First-principles data

Within r2SCAN+rVV10, InN(10-10) with a Fe3Si(111) overlayer is found to have a shortest distance across of 1.88 Å and an interface dipole of -0.0587 eV.
P4/mbm Mo3B2(201) on Fd-3m C(110) was studied in r2SCAN+rVV10, where its shortest distance across equals 1.63 Å.
Within r2SCAN+rVV10, Ca4Al6O13(100) with a WSi2(001) overlayer is found to have a shortest distance across of 1.65 Å and an interface dipole of 0.70 eV.
ScAlN2(010) [wurtzite (10-10)] with a SrMg(110) overlayer was studied in r2SCAN+rVV10, where its shortest distance across equals 2.37 Å and its interface dipole equals 1.43 eV.